r2SCAN meta-GGA gives PbS (lead monosulfide) (P2_1/m) (P = 6 GPa) a distance from sulfur to the furthest atom in its first coordination sphere of 3.064 Å and a relative change in volume ΔV/V0 of -15.47 %. HSE06 hybrid DFT predicts that SrPb2SnTe3S (Pm) (-1% axial strain in the [100] direction) has a distance from sulfur to the furthest atom in its first coordination sphere of 3.064 Å and a ⟨ε⊥⟩ of 0.315 %. r2SCAN meta-GGA predicts that Ag2Ta2Se5S (Cm) (+2% uniaxial strain along [010]) has a distance from sulfur to the furthest atom in its first coordination sphere of 2.690 Å and a ⟨ε⊥⟩ of -0.420 %.